Compound  Symmetry  System  Theory  Remark  Result
Hg$_{3}$GeO$_{4}$  P1  (1$\bar{1}$0) slab  r2SCAN  -  surface energy 0.30 J/m^2
Cs$_{2}$BaCo$_{2}$O$_{6}$  C2/m  -  r2SCAN+U  -  ΔE$_{f}$ -1.50 eV atom⁻¹
ilmenite MgTiO$_{3}$  -  conduction electrons  r2SCAN + SOC  The electrons are so heavy that they may hop rather than move in bands, which the calculation assumes  thermopower at 900 K for a doping level of 1e+18 cm⁻³ -899 μV/K; thermopower at 900 K for a doping level of 1e+19 cm⁻³ -701 μV/K; thermopower at 900 K for a doping level of 1e+20 cm⁻³ -502 μV/K; thermopower at 900 K for a doping level of 1e+21 cm⁻³ -303 μV/K
Mg$_{2}$LaInSi  I4mm  -  SCAN  -  density of electronic states g(E) within roughly 0.2 eV on either side of the Fermi level 0.552 states/eV per atom
CaLaNi17  R3m  -  r2SCAN  -  d$_{NN}$(Ni–Ni) 2.34 angstrom; nearest-neighbour bond length d(Ca–Ni) 2.92 angstrom; nearest-neighbour bond length d(La–Ni) 2.96 angstrom
LaYMgZn  P4mm  -  r2SCAN  -  shear modulus μ 22.8 GPa; tensile modulus 58.4 GPa; Poisson's ratio σ 0.28; D$_{calc}$ 4.88 g/cc; bulk modulus −V(∂P/∂V) 44.3 GPa; A^U 1.7
Y3Mg3AgAu2  P-62m  (0001) surface, ending in Y3Ag over Mg3Au2  r2SCAN  -  E$_{vac}$ − E$_{F}$ 3.08 eV
CaCd$_{5}$As$_{4}$  P$\bar{3}$m1  -  PET-MAD-S 1.6 (machine-learned potential)  -  min. optical phonon freq. at Γ (imag. as negative) 32.80 cm^-1
Ca5Zn4In  P4/mmm  -  r2SCAN  -  ε$_{1}$ at 633 nm -2.9; imaginary part of the dielectric constant at a wavelength of 633 nm 10
Sc$_{5}$Ti$_{3}$N$_{8}$  R$\bar{3}$m  -  r2SCAN  -  elastic constant C$_{11}$ 491 GPa; elastic constant C$_{12}$ 118 GPa; elastic constant C$_{13}$ 118 GPa; elastic constant C$_{33}$ 499 GPa; elastic constant C$_{44}$ 187 GPa; elastic constant C$_{14}$ 1.6 GPa
Bi$_{2}$Te$_{2}$O$_{5}$(TeO$_{3}$)$_{2}$  P2$_{1}$/c  C$_{\mathrm{O}}$ center, 4e Wyckoff site, (x, y, z) = (0.24, 0.17, 0.39)  HSE06  -  E(4+/3+) - E$_{VBM}$ 1.81 eV; E$_{CBM}$ - E(4+/3+) 2.25 eV; E(3+/2+) - E$_{VBM}$ 2.06 eV; E$_{CBM}$ - E(3+/2+) 2.01 eV
ZnIn$_{2}$SeS$_{3}$  P2/m  hole transport  r2SCAN + SOC  -  thermopower at 600 K for a doping level of 1e+18 cm⁻³ 623 μV/K; thermopower at 600 K for a doping level of 1e+19 cm⁻³ 426 μV/K; thermopower at 600 K for a doping level of 1e+20 cm⁻³ 240 μV/K; thermopower at 600 K for a doping level of 1e+21 cm⁻³ 104 μV/K